Computed values

Li2CuO2 (lithium cuprate) in #44 by SevenNet-0 (machine-learned potential) → unit-cell volume 106.9 Å³, number of atoms in the cell 10
Sn2C in #141 by r²SCAN → unit-cell volume 261.0 Å³, number of atoms in the cell 12, volume per atom 21.75 Å³
monoclinic boron sulfide by HSEsol → unit cell volume 834.8 Å³, number of formula units Z 8
Zn7S6Se in #44 by MACE-MPA-0 (machine-learned potential) → unit cell volume 579.0 Å³, number of atoms in the cell 28
ordered SnI1.5Br0.5 in #166 by r²SCAN+rVV10 → cell volume (hexagonal axes, 36 atoms) 1422 Å³
Al2InN3 in #36 by MACE-MPA-0 (machine-learned potential) → cell volume (Z = 4) 293.3 Å³, volume per atom 12.22 Å³
L12 LuPt3 in Pm-3m by PET-OMATPES (a learned potential that was trained on r²SCAN), at its own relaxed structure and not DFT's → volume of the unit cell 66.28 Å³, number of atoms in the cell 4
ordered Ge0.5Si0.5O2 in #44 by rigid-ion Morse (force field) → unit cell volume 469.6 Å³, number of atoms in the cell 24
Bi3Ga3Zr10 in #189 by r²SCAN → cell volume 352.5 Å³, number of formula units Z 1
Zr6Mn7Ga8Ge8 in I4/mmm by PBE → unit-cell volume 932.6 Å³, number of formula units Z 2, volume per atom 16.08 Å³
Tl5O2 in R3m by vdW-DF3-opt2 → conventional cell volume (hexagonal axes) 502.7 Å³, number of atoms in the cell 21, volume per atom 23.94 Å³
LiNiBC in P4/nmm by PBEsol → unit cell volume (Z = 2) 85.80 Å³, volume per atom 10.72 Å³